Computed values

Calculations on cinnabar HgTe (space group P3121) with r2SCAN+rVV10 yield a density of 8.84 g/cm³ and a cohesive energy of 1.78 eV/atom. As measured, HgTe (F-43m) has a density of 8.081 g/cm³ (single crystal, 290 K) and a cohesive energy of 1.65 eV per atom.
Calculations on tetragonal Sc₅NS₄ (space group #139) with r2SCAN yield a daylight through a 10 nm film of 70 %, a width of hyperbolic range of 0.26 eV and a mean interband ε2 from 800 to 2500 nm of 9.0.
With r2SCAN+rVV10, we obtain for triclinic C₁₃H₁₂Br₂N₂OZn (space group #2) an energy of formation of -0.13 eV/atom.
Calculations on cubic YAu₂Al (space group #225) with MS-PBEl yield a density of states within about 0.2 eV of the Fermi level of 0.412 states/eV per atom.
With r2SCAN+rVV10 with HSE06 band edges, we obtain for interstitial Co in 2H-WSe2 (space group P63/mmc) a transition level above valence band (+1/0) of 0.77 eV, a transition level below conduction band (+1/0) of 0.73 eV, a transition level above valence band (0/-1) of 0.94 eV and a transition level below conduction band (0/-1) of 0.56 eV.
With r2SCAN, we obtain for rhombohedral V₄Mo₃ (space group #166) a shear modulus of 53.5 GPa, a Young's modulus of 149 GPa, a Poisson ratio of 0.39, a density of 8.24 g/cm³, a hydrostatic bulk modulus of 228 GPa and a universal anisotropy index of 2.2.
Calculations on monoclinic potassium sodium niobate (KNaNb₂O₆) (space group #6) with PBEsol yield a calculated band gap of 1.94 eV.
Calculations on orthorhombic K₂NaLiSSe (space group #25) ((100) in-plane biaxial strain of -0.5%) with PBEsol yield an energy relative to the unstrained cell of 0.205 meV/atom and a mean in-plane stress, positive in tension of -0.267 GPa.